r2SCAN predicts that β-strontium orthosilicate has a theoretical widest band gap in the vicinity of the Fermi level of 5.372 eV and a theoretical gap between the highest occupied and lowest unoccupied levels of 5.372 eV. r2SCAN predicts that LiTiNiAl (F-43m) has a ΔE(VB1–VB2) of 0.12 eV. r2SCAN gives CaNi2CuGa4 (R-3m) a cell volume per atom of 16.0 A^3/atom. r2SCAN+rVV10 predicts that Ba2MnHfSe5 (Cmc2_1) has an average volume of barium atoms by Bader partitioning of 26.6 Å3, an average volume of manganese atoms by Bader partitioning of 14.7 Å3, an average volume of hafnium atoms by Bader partitioning of 13.8 Å3 and an average volume of selenium atoms by Bader partitioning of 34.0 Å3. r2SCAN gives La4ScZn (P4/mmm) an average volume of lanthanum atoms by Bader partitioning of 33.2 Å3, an average volume of scandium atoms by Bader partitioning of 31.3 Å3 and an average volume of zinc atoms by Bader partitioning of 28.1 Å3. PBEsol+DMFT predicts that a neutral missing zirconium atom (V_Zr) (14-fold site) in Zr3Mn2Au (P4/mmm) (supercell size: 24 atoms) has a largest persistent d-electron local moment in the paramagnet of 1.772 μ_B and a max. instantaneous d moment of 2.582 μ_B. B1WC gives chalcopyrite AgInSe2 (I-42d) (+2.4% uniaxial strain along [001]) a theoretical minimum direct band gap of 0.867 eV and a median optical excitation energy of 4.884 eV. Measurements on unstrained AgInSe2 (I-42d) find a band gap of 1.18 eV. PBEsol predicts that CaRhGeN (P4/nmm) has a cell volume per atom of 16.3 A^3/atom. r2SCAN gives Ir3PtB3 (R-3) an unscreened intraband plasma energy of 3.47 eV, a lowest unscreened intraband plasma energy over electric-field directions of 2.33 eV, a plasmonic FOM (−Re ε/Im ε) at 633 nm of 0.16, a solar energy absorption of an opaque layer of 40 %, a T_lum (film thickness 10 nm) of 25 % and a spectral width of the indefinite-permittivity range of 0.00 eV. HSE06 predicts that Li on Sr's site in SrTeO4 (Pbcn) has a (0/−1) thermodynamic transition level above the valence band edge of 1.30 eV and a (0/−1) thermodynamic transition level below the conduction band edge of 3.02 eV. HSE06 gives Si(110) with a SiGe(110) overlayer, lattice match 2 (remark: this method missed its lab check) a barrier height for holes going from SiGe to Si of 0.39 eV and a barrier height for electrons going from Si to SiGe of 0.28 eV. Experiment gives the interface of Si with Si0.5Ge0.5 a valence band offset of 240 meV (Si0.5Ge0.5's edge is the higher, film, strained, on Si0.75Ge0.25 buffer, error 60 meV, in situ x-ray photoemission) and a conduction band offset of 60 meV (in size, film, 298 K, superlattice layers thicker than critical thickness, approximate, I-V transport). r2SCAN+rVV10 predicts that amorphous Ge32Te60Se8 (remark: a learned potential made the glass; its conductivities tend to be high) has a Cahill-Watson-Pohl minimum thermal conductivity at room temperature of 0.26 W m-1 K-1, a Cahill–Pohl κ_min in the high-temperature limit of 0.26 W m-1 K-1, a longitudinal sound velocity vl of 2.34 km/s and a shear wave velocity of 1.28 km/s. r2SCAN predicts that TbPdAs (Pnma) has a Tb 5d partial density of states at the Fermi level per eV per Tb atom of 0.032, a Pd 4d partial density of states at the Fermi level per eV per Pd atom of 0.008, an As 4s partial density of states at the Fermi level per eV per As atom of 0.00 and an As 4p partial density of states at the Fermi level per eV per As atom of 0.005. r2SCAN gives Y4C3 (I-43d) an average frequency weighted by the Y partial VDOS of 165 cm⁻¹ and an average frequency weighted by the C partial VDOS of 394 cm⁻¹. r2SCAN gives Y2IrO6 (P2_12_12_1) a crystal density of 6.40 g/cm^3, an E_compound − E_competing phases of 5 meV atom⁻¹ and a cohesive energy of the solid of 6.09 eV/atom. r2SCAN predicts that Pd8Au2Se (Imm2) has a ⟨q_Bader⟩(Pd) of 0.04 e, a ⟨q_Bader⟩(Au) of -0.20 e and a ⟨q_Bader⟩(Se) of 0.08 e.